formula & space group & method & mean first-shell distance ⟨R⟩ for the Cl site [Å] \\
\hline
AlGa$_3$S$_4$Cl$_4$ & Cm, #8 & HSE06+D3 & 2.115 \\